Computed values

Formula & Space group & Functional & Remark & Result \\
\hline
HfNiPdGa & F-43m, no. 216 & r²SCAN & metallic, and in good metals electrons carry most of the heat & K/G 10.1; longitudinal sound velocity 4.11 km/s; vt 1.22 km/s; Debye sound velocity vD 1.39 km/s; T_Debye 167 K; minimal lattice thermal conductivity (k_min) 0.60 W/mK \\
nickel metavanadate & P-1, no. 2 & Boltzmann equation in r2SCAN & - & r2SCAN BTE coherent share of κ_lat at room temperature 9.00 %; r2SCAN average phonon linewidth-to-frequency ratio at room temperature 1.6 % \\
LaNb3Ga2B4 & C2/m, no. 12 & r²SCAN & - & mass density 6.72 g/cm^3; E_hull (compound itself excluded from the hull) 122 meV per atom; cohesive energy per atom 6.08 eV/atom; total DOS at the Fermi energy 0.55 per eV per atom \\
(01-18) zinc silicon arsenide surface & R3m, no. 160 & r2SCAN+rVV10 & - & surface energy 0.70 J m-2 \\